Calculated properties

r²SCAN run on Sc3Zn2In4 (C2/m, no. 12) finished: number of 5p electrons per indium atom in filled states = 2.7, centroid of the occupied In 5p PDOS (EF = 0) = -2.96 eV
r²SCAN run on Y2ZrIn3 (P4/mmm) finished: number of 4d electrons per yttrium atom in filled states = 2.1, centroid of the occupied Y 4d PDOS (EF = 0) = -1.81 eV, number of 4d electrons per zirconium atom in filled states = 3.1, centroid of the occupied Zr 4d PDOS (EF = 0) = -1.52 eV, number of 5s electrons per indium atom in filled states = 1.1, centroid of the occupied In 5s PDOS (EF = 0) = -5.87 eV
r2SCAN+rVV10 run on Pb3Po2At2 (C2/m, no. 12) finished: number of 6p electrons per astatine atom in filled states = 5.2, centroid of the occupied At 6p PDOS (E_VBM = 0) = -2.39 eV
r²SCAN run on HfCu4Al8 (I4/mmm, no. 139) finished: number of 5d electrons per hafnium atom in filled states = 3.4, centroid of the occupied Hf 5d PDOS (EF = 0) = -2.63 eV, number of 3d electrons per copper atom in filled states = 9.7, centroid of the occupied Cu 3d PDOS (EF = 0) = -4.65 eV, number of 3p electrons per aluminum atom in filled states = 2.4, centroid of the occupied Al 3p PDOS (EF = 0) = -4.72 eV
r²SCAN run on RhPdCuAl (F-43m, no. 216) finished: number of 4d electrons per rhodium atom in filled states = 8.6, centroid of the occupied Rh 4d PDOS (EF = 0) = -2.31 eV, number of 4d electrons per palladium atom in filled states = 9.4, centroid of the occupied Pd 4d PDOS (EF = 0) = -3.48 eV, number of 3d electrons per copper atom in filled states = 9.7, centroid of the occupied Cu 3d PDOS (EF = 0) = -2.37 eV
r²SCAN run on SnP2O7 (tin(IV) pyrophosphate) (P2_1/c, no. 14) finished: number of 2p electrons per oxygen atom in filled states = 5.0, centroid of the occupied O 2p PDOS (E_VBM = 0) = -2.62 eV
r2SCAN+U+rVV10 run on K3Mn2Br8 (R-3m, no. 166) finished: number of 3p electrons per potassium atom in filled states = 6.0, centroid of the occupied K 3p PDOS (EF = 0) = -12.70 eV, number of 3d electrons per manganese atom in filled states = 5.2, centroid of the occupied Mn 3d PDOS (EF = 0) = -3.22 eV, number of 4p electrons per bromine atom in filled states = 5.6, centroid of the occupied Br 4p PDOS (EF = 0) = -1.74 eV
r²SCAN run on ScFeRuP2 (I-4m2, no. 119) finished: number of 3d electrons per scandium atom in filled states = 1.9, centroid of the occupied Sc 3d PDOS (EF = 0) = -2.66 eV, number of 3d electrons per iron atom in filled states = 7.1, centroid of the occupied Fe 3d PDOS (EF = 0) = -1.90 eV, number of 4d electrons per ruthenium atom in filled states = 7.5, centroid of the occupied Ru 4d PDOS (EF = 0) = -3.62 eV
r2SCAN+rVV10 run on SbXe2F9 (Cc, no. 9) finished: number of 5s electrons per antimony atom in filled states = 0.6, centroid of the occupied Sb 5s PDOS (E_VBM = 0) = -7.06 eV, number of 5p electrons per antimony atom in filled states = 0.8, centroid of the occupied Sb 5p PDOS (E_VBM = 0) = -3.92 eV, number of 5p electrons per xenon atom in filled states = 4.6, centroid of the occupied Xe 5p PDOS (E_VBM = 0) = -1.84 eV
r²SCAN run on TiRh2Zn (P4/mmm, no. 123) finished: number of 3d electrons per titanium atom in filled states = 2.7, centroid of the occupied Ti 3d PDOS (EF = 0) = -3.06 eV, number of 4d electrons per rhodium atom in filled states = 8.5, centroid of the occupied Rh 4d PDOS (EF = 0) = -3.12 eV, number of 3d electrons per zinc atom in filled states = 10, centroid of the occupied Zn 3d PDOS (EF = 0) = -7.39 eV
r²SCAN run on Y4PdBi (P2_1/m, no. 11) finished: number of 6p electrons per bismuth atom in filled states = 3.8, centroid of the occupied Bi 6p PDOS (EF = 0) = -2.94 eV
r²SCAN run on LaPd4As2 (P4_2/mnm, no. 136) finished: number of 5d electrons per lanthanum atom in filled states = 2.1, centroid of the occupied La 5d PDOS (EF = 0) = -3.00 eV, number of 4f electrons per lanthanum atom in filled states = 0.2, centroid of the occupied La 4f PDOS (EF = 0) = -2.02 eV, number of 4d electrons per palladium atom in filled states = 9.3, centroid of the occupied Pd 4d PDOS (EF = 0) = -3.09 eV
r²SCAN run on Y5Ni2Zn (I4/mcm) finished: number of 4d electrons per yttrium atom in filled states = 2.2, centroid of the occupied Y 4d PDOS (EF = 0) = -1.55 eV, number of 3d electrons per nickel atom in filled states = 8.9, centroid of the occupied Ni 3d PDOS (EF = 0) = -1.98 eV, number of 3d electrons per zinc atom in filled states = 9.9, centroid of the occupied Zn 3d PDOS (EF = 0) = -7.05 eV
r²SCAN run on Ca10(AsO4)6Se (P-3) finished: number of 4p electrons per selenium atom in filled states = 5.4, centroid of the occupied Se 4p PDOS (E_VBM = 0) = -0.19 eV
r2SCAN+rVV10 run on Yb(H2PO2)3 (C2/m, no. 12) finished: number of 3p electrons per phosphorus atom in filled states = 1.9, centroid of the occupied P 3p PDOS (E_VBM = 0) = -5.27 eV, number of 2p electrons per oxygen atom in filled states = 5.0, centroid of the occupied O 2p PDOS (E_VBM = 0) = -2.83 eV
r²SCAN run on MgSiAsP (Cc, no. 9) finished: number of 3p electrons per silicon atom in filled states = 2.4, number of 4s electrons per arsenic atom in filled states = 1.6, centroid of the occupied As 4s PDOS (E_VBM = 0) = -10.38 eV, number of 4p electrons per arsenic atom in filled states = 4.1, centroid of the occupied As 4p PDOS (E_VBM = 0) = -2.19 eV, number of 3p electrons per phosphorus atom in filled states = 4.2
r²SCAN run on MnPd4PtAs (P4/mmm, no. 123) finished: number of 4s electrons per arsenic atom in filled states = 1.6, centroid of the occupied As 4s PDOS (EF = 0) = -12.22 eV, number of 4p electrons per arsenic atom in filled states = 3.4, centroid of the occupied As 4p PDOS (EF = 0) = -4.88 eV
r²SCAN run on MgAu5Zn6 (Immm, no. 71) finished: number of 5d electrons per gold atom in filled states = 9.8, centroid of the occupied Au 5d PDOS (EF = 0) = -5.27 eV, number of 3d electrons per zinc atom in filled states = 10, centroid of the occupied Zn 3d PDOS (EF = 0) = -7.97 eV
r²SCAN run on La3NbO4S3 (Pna21) finished: number of 5d electrons per lanthanum atom in filled states = 1.4, centroid of the occupied La 5d PDOS (E_VBM = 0) = -2.93 eV, number of 4f electrons per lanthanum atom in filled states = 0.2, centroid of the occupied La 4f PDOS (E_VBM = 0) = -1.86 eV, number of 4d electrons per niobium atom in filled states = 2.7, centroid of the occupied Nb 4d PDOS (E_VBM = 0) = -4.13 eV
r2SCAN+rVV10 run on BiIrI6 (C2, no. 5) finished: number of 6s electrons per bismuth atom in filled states = 2.0, centroid of the occupied Bi 6s PDOS (E_VBM = 0) = -10.55 eV, number of 6p electrons per bismuth atom in filled states = 2.3, number of 5d electrons per iridium atom in filled states = 7.8, centroid of the occupied Ir 5d PDOS (E_VBM = 0) = -2.29 eV, number of 5p electrons per iodine atom in filled states = 5.2
r2SCAN+rVV10 run on C10H10Cl6N2O2U (P-1) finished: number of 3p electrons per chlorine atom in filled states = 5.3, centroid of the occupied Cl 3p PDOS (E_VBM = 0) = -1.24 eV
r²SCAN run on Zr2Zn3In3 (Pmmm, no. 47) finished: number of 4d electrons per zirconium atom in filled states = 3.6, centroid of the occupied Zr 4d PDOS (EF = 0) = -1.91 eV, number of 3d electrons per zinc atom in filled states = 10, centroid of the occupied Zn 3d PDOS (EF = 0) = -7.43 eV, number of 5s electrons per indium atom in filled states = 1.2, centroid of the occupied In 5s PDOS (EF = 0) = -6.22 eV
r2SCAN+rVV10 run on CrTiV2O10 (P-4m2, no. 115) finished: number of 3d electrons per chromium atom in filled states = 3.9, centroid of the occupied Cr 3d PDOS (E_VBM = 0) = -4.56 eV, number of 3d electrons per titanium atom in filled states = 2.0, centroid of the occupied Ti 3d PDOS (E_VBM = 0) = -2.66 eV, number of 3d electrons per vanadium atom in filled states = 2.9, centroid of the occupied V 3d PDOS (E_VBM = 0) = -3.60 eV
r²SCAN run on Sc10Ge3Sb3 (P-62m) finished: number of 5s electrons per antimony atom in filled states = 1.5, centroid of the occupied Sb 5s PDOS (EF = 0) = -10.37 eV, number of 5p electrons per antimony atom in filled states = 3.9, centroid of the occupied Sb 5p PDOS (EF = 0) = -3.61 eV